DFT results

Within r2SCAN meta-GGA, pyrite-type NiSe2 (Pa-3) is found to have a compression modulus of 77 GPa.
Within r2SCAN meta-GGA, LuAgSi (P-62m) is found to have a compression modulus of 102 GPa.